Calculated properties

tetragonal La2NiBi4 (space group P-4m2, No. 115) was studied in r2SCAN+rVV10, where its reflection dip wavelength λ_dip equals 520 nm and its reflectance at the dip equals 38 %.